DFT results

| Formula | Space group | Case | Theory | Remark | Maximum power factor per unit relaxation time (PF/τ) at room temperature [×10¹⁰ W/(m K² s)] | Maximum power factor per unit relaxation time (PF/τ) at 600 K [×10¹⁰ W/(m K² s)] | Maximum power factor per unit relaxation time (PF/τ) at 900 K [×10¹⁰ W/(m K² s)] |
|---|---|---|---|---|---|---|---|
| orthorhombic K2CuP | Cmcm, No. 63 | holes | r2SCAN + SOC | The undoped crystal's own electrons and holes change the coefficient by 10 μV/K or more up to 10¹⁸ per cm³ at 900 K, and the second set's often at heavier doping and lower temperature too. Those values hang on the gap, and on giving electrons and holes the same relaxation time. r2SCAN usually makes a gap too narrow. HSE06 gives these bands a gap of 1.88 eV | 10 | 20 | 27 |